Task: estimate the DFT-r2SCAN result for hexagonal Cu1 Mg1 Sn1 (P-62m, #189).
Answer: wavelength (dip in reflectance) 660 nm and reflectance (dip in reflectance) 67 %

Q: What does r2SCAN+U give for cubic Lu1 Ni7 O12 (Im-3, #204)?
A: The wavelength (dip in reflectance) is 500 nm and the reflectance (dip in reflectance) is 23 %.

Q: What does DFT-r2SCAN give for cubic Cr3 Rh1 (Pm-3n, #223)?
A: The wavelength (dip in reflectance) is 410 nm and the reflectance (dip in reflectance) is 57 %.

Task: estimate the DFT-r2SCAN result for tetragonal Ge1 S1 Y1 (I4/mmm, #139).
Answer: wavelength (dip in reflectance) 480 nm and reflectance (dip in reflectance) 31 %

Q: What does DFT-r2SCAN give for tetragonal As5 Ba2 Cu6 (I4/mmm, #139)?
A: The wavelength (dip in reflectance) is 500 nm and the reflectance (dip in reflectance) is 22 %.